{"compound": "AgAlCl₅", "space_group": "C2/c", "method": "r2SCAN+rVV10", "m_h* (5° from c) [m_0]": 3.2, "hole effective mass along the b axis [m_0]": 16, "effective hole mass along a direction tilted 5° from the normal to the b–c plane [m_0]": 38}
{"compound": "LaCoZn₂Ga", "space_group": "P4/mmm", "method": "r²SCAN", "ρλ figure of merit along the worst transport axis [×10⁻¹⁶ Ω m²]": 28.9, "current spin polarization [%]": -6}
{"compound": "c-ZrO₂", "method": "rigid-ion Morse (force field)", "energy per atom referenced to the Pbcn structure [meV per atom]": 66.11}
{"compound": "BaCaPb", "space_group": "Pnma", "method": "r²SCAN", "averaged Ba self-IFC [N/m]": 40, "averaged Ca self-IFC [N/m]": 52, "averaged Pb self-IFC [N/m]": 52}